Calculated properties

cubic potassium tantalum oxide by r2SCAN → magnetic moment 0.00 μB per formula unit
CrSeCl (Pmmn) by r2SCAN (remark: the magnetic order is undecided) → total spin moment 3.0 μB per formula unit
Ta3Sb (Pm-3n, No. 223) by PBEsol → total spin moment per formula unit 0.00 μB
PtSbAs (Pca21, No. 29) by r2SCAN+rVV10 → magnetic moment 0.00 μB/formula unit
Aurivillius-phase Bi2W2O9 (Pbcn, No. 60) by r2SCAN → magnetic moment 0.00 μB per formula unit
Ti3Co3SiGe2 (P-6, No. 174) by WC → total spin moment 0.44 μB per formula unit
Sc2SbTe (R-3m, No. 166) by r2SCAN → net magnetic moment 0.00 μB per formula unit
Rb2PuTa3O12 (R-3m, No. 166) by r2SCAN → magnetic moment 0.00 μB per formula unit
Rb6PdSn2 (R-3m, No. 166) by r2SCAN → total spin moment 0.00 μB/formula unit
PdGaF7 (C2/c, No. 15) by r2SCAN+rVV10 → net moment per formula unit 0.00 μB
Mg2MnCo (P63cm, No. 185) by PBE (remark: another spin order may be lower) → net moment 4.18 μB/formula unit
LiNi4Si (Cmmm, No. 65) by r2SCAN → magnetic moment 0.00 μB per formula unit
RaGdAgSe3 (Cmcm, No. 63) by r2SCAN+rVV10 → magnetic moment 0.00 μB per formula unit
Cu2V6O15 (P-1, No. 2) by r2SCAN → magnetic moment 0.61 μB per formula unit
CoNi3Al4 (Im-3m, No. 229) by LDA → magnetic moment 0.00 μB/formula unit
HfVS2Se2 (Cm) by HSEsol (remark: another spin order may be lower) → total spin moment 1.11 μB/formula unit
Mn2Co3PtNi2 (Pmm2, No. 25) by r2SCAN (remark: another spin order may be lower) → net magnetic moment 14.64 μB/formula unit
Hf2SnN MAX phase (P63/mmc, No. 194) by r2SCAN → total spin moment per formula unit 0.00 μB
ZrMoTi2O8 (C222) by HSE06 (remark: another spin order may be lower) → total spin moment per formula unit 2.00 μB
potassium dititanate (C2/m, No. 12) by HSE06 → magnetic moment 0.00 μB per formula unit
BiTe4 (R-3m, No. 166) by rev-vdW-DF2 → net moment m per formula unit 0.00 Bohr magnetons
LiMg2Cd2AlTe6 (C222, No. 21) by HSE06+D3 → total spin moment 0.00 μB/formula unit
PdAu2Ga6 (I4/mmm, No. 139) by r2SCAN → magnetic moment per formula unit 0.00 μB
CsNbS5 (P21/c) by r2SCANh → total magnetic moment 0.00 μB per formula unit
full-Heusler MnCo2Ge by LAK → total spin moment 5.09 μB per formula unit
MgRu2Ga (Fm-3m) by PBE → magnetic moment 0.00 μB/formula unit
Sr7Sn(BO3)6 (R-3, No. 148) by r2SCAN → total magnetic moment per formula unit 0.00 μB
Rh4Co4Hg4Al3Ga (P-43m, No. 215) by SCAN+rVV10 (remark: another spin order may be lower) → net moment per formula unit 6.08 μB
LiFeRuI6 (P312, No. 149) by r2SCAN+U+rVV10 → net magnetic moment 0.00 μB per formula unit
RuNiC (Fdd2, No. 43) by PBE → magnetic moment 0.00 μB/formula unit
LiVCl3 (P6322, No. 182) by HSE06 → magnetic moment 0.00 μB/formula unit
Li3PuS4 (P2/c, No. 13) by r2SCAN → total magnetic moment 0.00 μB/formula unit